Computed values

crystal, functional, remark, result
HfSi₂/InP(110) contact, r2SCAN with HSE06 band edges, this method failed a lab check: a barrier's change between two contacts on one III–V crystal; this method failed a lab check: a barrier's change between two nitrides or other such compounds on Si or Ge, n-SBH 0.41 eV; p-SBH 0.93 eV
"Er₅Si₃/Si(100) contact, with In segregated at the interface", r2SCAN with HSE06 band edges, this method failed its lab check; 4f levels left out, n-SBH 0.26 eV; p-SBH 0.86 eV
amorphous Al0.5Sc0.5O0.91N0.39 on 4H-SiC, r2SCAN with hybrid band edges, a learned potential made the glass; this method failed a lab check: barrier for electrons, electron barrier height 0.725 eV
a-Hf₀.₉Ta₀.₁O₁.₄₉N₀.₃₇/GaN gate stack, r2SCAN with hybrid band edges, a learned potential made the glass; this method failed a lab check: barrier for electrons, electron barrier height 0.995 eV
cubic V₃Ge(110) on top of orthorhombic Si₂N₂O(110), r2SCAN+rVV10 with HSE06 band edges, this method failed a lab check: a barrier's change between two metals on one substrate, n-SBH 3.26 eV; p-SBH 3.39 eV
cubic YPt₃(110) on top of post-perovskite CaPtO₃(110), r2SCAN+rVV10 with HSE06 band edges, this method failed a lab check: a barrier's change between two metals on one substrate, n-SBH 2.11 eV; p-SBH 0.997 eV
cubic Ir(100) on top of tetragonal AlInAs₂(001) [zincblende (100)], r2SCAN+rVV10 with HSE06 band edges, this method failed a lab check: a barrier's change between two metals on one substrate, n-SBH 0.445 eV; p-SBH 0.954 eV
orthorhombic Cu₂GeTe₃(010) on top of B1 MgO(100), r2SCAN+rVV10 with HSE06 band edges, this method failed a lab check: a barrier's change between two metals on one substrate, n-SBH 4.62 eV; p-SBH 2.08 eV
H-phase Ti₂AlN(0001) on top of tetragonal CuBSe₂(110), r2SCAN+rVV10 with HSE06 band edges, this method failed a lab check: a barrier's change between two metals on one substrate, n-SBH 1.30 eV; p-SBH 1.04 eV
inverse perovskite Ti₃AlN(100) on top of cubic MgAl₂O₄(100), r2SCAN+rVV10 with HSE06 band edges, this method failed a lab check: a barrier's change between two metals on one substrate, n-SBH 2.70 eV; p-SBH 4.57 eV
a-La₀.₈Ti₀.₂O₁.₆/GaN gate stack, r2SCAN with hybrid band edges, a learned potential made the glass; this method failed a lab check: barrier for electrons, electron barrier height 1.835 eV
a-Ta₀.₈Tb₀.₂O₂.₃/4H-SiC gate stack, r2SCAN with hybrid band edges, a learned potential made the glass; this method failed a lab check: barrier for electrons; 4f levels left out, electron barrier height 0.375 eV
bct In(110) on top of wurtzite-derived Mg₂PN₃(100), r2SCAN+rVV10 with HSE06 band edges, this method failed a lab check: a barrier's change between two metals on one substrate, n-SBH 3.10 eV; p-SBH 2.05 eV
Pmmn Ag3Sn(100) on Pnma YCuS2(100), r2SCAN+rVV10 with HSE06 band edges, this method failed a lab check: a barrier's change between two metals on one substrate, n-SBH 0.85 eV; p-SBH 1.80 eV
hexagonal TaS₂(0001) on top of rhombohedral MgPSe₃(0001), r2SCAN+rVV10 with HSE06 band edges, this method failed a lab check: a barrier's change between two metals on one substrate, n-SBH 2.25 eV; p-SBH 0.751 eV
Sr on ZnSe(001), r2SCAN with HSE06 band edges, this method failed a lab check: a barrier's change between two contacts on one III–V crystal; this method failed a lab check: a barrier's change between two nitrides or other such compounds on Si or Ge, n-SBH 0.15 eV; p-SBH 2.14 eV
hexagonal NbN(101̄0) on top of bixbyite Lu₂O₃(110), r2SCAN+rVV10 with HSE06 band edges, this method failed a lab check: a barrier's change between two metals on one substrate, n-SBH 2.27 eV; p-SBH 3.44 eV
cubic TiN(100) on top of 4H SiC(101̄0), r2SCAN+rVV10 with HSE06 band edges, this method failed a lab check: a barrier's change between two metals on one substrate, n-SBH 1.69 eV; p-SBH 1.45 eV
monolayer PtSe2 on IrO2(110), r2SCAN+rVV10 with HSE06 band edges, "this method failed a lab check: a barrier's change between two contacts, against spectra", n-SBH 0.846 eV; p-SBH 0.896 eV
Sc3Si5 on AlGaSb2(001), r2SCAN with HSE06 band edges, this method failed a lab check: a barrier's change between two contacts on one III–V crystal; this method failed a lab check: a barrier's change between two nitrides or other such compounds on Si or Ge, n-SBH 0.26 eV; p-SBH 0.59 eV
P-3m1 PdTe2(0001) on F-43m BeTe(110), r2SCAN+rVV10 with HSE06 band edges, this method failed a lab check: a barrier's change between two metals on one substrate, n-SBH 1.74 eV; p-SBH 0.642 eV
cubic SrPd₂(110) on top of cubic ZnTe(110), r2SCAN+rVV10 with HSE06 band edges, this method failed a lab check: a barrier's change between two metals on one substrate, n-SBH 1.28 eV; p-SBH 0.75 eV
MgCu2-type ScNi₂(100) on top of cubic RbBr(100), r2SCAN+rVV10 with HSE06 band edges, this method failed a lab check: a barrier's change between two metals on one substrate, n-SBH 0.85 eV; p-SBH 4.51 eV
Ga(010)/rutile-type ZnF₂(110) interface, r2SCAN+rVV10 with HSE06 band edges, -, n-SBH 1.25 eV
amorphous Ga0.8Mg0.2O1.4 on GaN, r2SCAN with hybrid band edges, a learned potential made the glass; this method failed a lab check: barrier for electrons, electron barrier height 0.49 eV
ScB2 on GaN(10-10), r2SCAN with HSE06 band edges, this method failed its lab check, n-SBH 0.95 eV; p-SBH 2.21 eV
hexagonal Hf₅Al₃N(101̄0) on top of rhombohedral CaSnF₆(011̄2), r2SCAN+rVV10 with HSE06 band edges, this method failed a lab check: a barrier's change between two metals on one substrate, n-SBH 1.94 eV; p-SBH 6.03 eV
a-TiZrO₄/4H-SiC gate stack, r2SCAN with hybrid band edges, a learned potential made the glass; this method failed a lab check: barrier for electrons, electron barrier height -0.161 eV
Rh₂Si/BeTe(001) contact, r2SCAN with HSE06 band edges, this method failed a lab check: a barrier's change between two contacts on one III–V crystal; this method failed a lab check: a barrier's change between two nitrides or other such compounds on Si or Ge, n-SBH 2.14 eV; p-SBH 0.270 eV
rhombohedral As(0001) on top of trigonal CdAs₂O₆(101̄1), r2SCAN+rVV10 with HSE06 band edges, this method failed a lab check: a barrier's change between two metals on one substrate, n-SBH 0.40 eV; p-SBH 3.82 eV
RhGa on α-Ga2O3(11-20), r2SCAN with HSE06 band edges, this method failed its lab check, n-SBH 0.94 eV; p-SBH 3.68 eV
a-Hf₀.₅Zr₀.₅O₁.₄₅N₀.₃₆/Si gate stack, r2SCAN with hybrid band edges, a learned potential made the glass; this method failed its lab check, electron barrier height 1.124 eV; hole barrier height 2.072 eV